Formula; Symmetry; Functional; Result
LaYH2O4; No. 6; DFT-PBEsol; "volume of the unit cell 95.04 Å³; number of atoms in the cell 8"
VIrO4; No. 65; mBEEF; "unit cell volume 123.6 Å³; number of formula units Z 2; volume per atom 10.30 Å³"
ZnBi2SnO6; No. 146; DFT-PBEsol; "unit-cell volume (hexagonal axes) 400.9 Å³; number of atoms in the cell 30"
Cd7Sn; P4/mmm; MACE-MPA-0 (machine-learned potential); "unit cell volume 188.6 Å³; number of formula units Z 1"
titanium dioxide (TiO2); No. 180; PBE+U; "unit cell volume 188.7 Å³; number of atoms in the cell 9; volume per atom 20.97 Å³"
Er2Fe5Pb; No. 63; DFT-PBE; cell volume (32 atoms) 569.3 Å³
Li3CaRu2Ga6; No. 160; SOGGA; "volume of the unit cell (hexagonal axes) 591.3 Å³; number of atoms in the cell 36"
BaCu2Pd4O8; Cmmm; DFT-r2SCAN; "unit cell volume 396.3 Å³; number of atoms in the cell 30"
Ni8Cu3; No. 12; PET-OMat-S (machine-learned potential); unit cell volume (22 atoms) 241.9 Å³
Ag12PbMg5Ge6Se24; No. 1; HSEsol; "unit cell volume 1218 Å³; number of atoms in the cell 48"
TaNbC2; No. 164; PET-OMat-S (machine-learned potential); "unit cell volume (12 atoms) 135.9 Å³; volume per atom 11.33 Å³"
Ba2ZrTiO6; No. 123; SevenNet-l3i5 (machine-learned potential); "cell volume 143.3 Å³; number of formula units Z 1; volume per atom 14.33 Å³"
La2Ru2Ag; I4/mmm; DFT-PBE; volume of the unit cell (Z = 2) 248.6 Å³
calcium peroxide (CaO2); No. 15; DFT-PBEsol; "conventional cell volume 149.3 Å³; number of atoms in the cell 12; volume per atom 12.44 Å³"
Mg2SiO4; P1; DFT-r2SCAN; cell volume V (21 atoms) 265.0 Å³
CoRhAs2S2; P21; DFT-r2SCAN; "unit cell volume (12 atoms) 184.2 Å³; volume per atom 15.35 Å³"